- Au1 Cl3 Rb1 [C2/m]: r²SCAN+rVV10 conventional cell volume (Z = 4) 562.4 Å³, volume per atom 28.12 Å³
- Zn6Se3Te2S [P1]: r2SCAN meta-GGA unit-cell volume (12 atoms) 262.1 Å³
- Br1 I3 Li4 [Pm-3m]: PET-OMAD-S (machine-learned potential) unit cell volume 194.7 Å³, number of formula units Z 1
- Fe2 Si2 U1 [I4/mmm]: r2SCAN meta-GGA (remark: doubtful) cell volume 145.4 Å³, number of formula units Z 2, volume per atom 14.54 Å³
- Si2P4O3F2 [C2]: r2SCAN meta-GGA unit cell volume (44 atoms) 861.5 Å³
- C1 Hf1 Ti1 W1 [P-6m2]: r2SCAN meta-GGA cell volume V 120.8 Å³, number of atoms in the cell 8, volume per atom 15.10 Å³
- Ir2Pt [P-3m1]: DFT (PBEsol) unit cell volume 43.18 Å³, number of atoms in the cell 3
- C1 N5 Ti5 V1 [P3m1]: vdW-DF2 unit cell volume 120.9 Å³, number of formula units Z 1
- N2 Ni1 O1 Sr3 [P4/mmm]: SOGGA (remark: not the ground state) unit cell volume (7 atoms) 121.5 Å³
- Cd2Ta2O7 [C2/m]: r2SCAN meta-GGA cell volume V (22 atoms) 343.1 Å³
- Mg1 S1 Se4 Zn4 [I-4m2]: DFT (PBEsol) cell volume 447.8 Å³, number of formula units Z 2
- Gd1 K1 Te4 [P4/nbm]: r²SCAN+rVV10 unit cell volume 405.6 Å³, number of formula units Z 2
- Ca1 Co2 O4 [P2_1/m]: r2SCAN meta-GGA unit cell volume (Z = 2) 149.1 Å³
- Pd2 Si2 Y1 [I4/mmm]: DFT (PBEsol) unit cell volume 166.3 Å³, number of atoms in the cell 10
- Ag1 Pt1 Ru2 [P3m1]: r2SCAN meta-GGA unit cell volume (Z = 3) 178.3 Å³, volume per atom 14.86 Å³
- Cs1 Mn1 Pa1 Se4 [P2_1/m]: r²SCAN+rVV10 conventional cell volume 420.4 Å³, number of formula units Z 2, volume per atom 30.03 Å³